r²SCAN run on Ba2Sr2P2O (I4/mmm), (100) surface plane, 12.1-Å-thick slab finished: mean distance to the closest neighbouring atom = 2.766 angstrom, distance between the top and bottom atomic planes of the slab = 10.10 angstrom, minimum nearest-neighbour distance = 2.438 angstrom